DFT results

iridium trisilicide (P6₃mc, No. 186) by revPBE+D3 → magnetic moment 0.00 μB/formula unit
KNiOF2 (P42/mmc) by r2SCAN → magnetic moment 0.00 μB/formula unit
RuFeRhGa (F-43m) by WC → magnetic moment 4.07 μB/formula unit
Y₂Ni₂Sn (Immm, No. 71) by r2SCAN → magnetic moment 0.00 μB/formula unit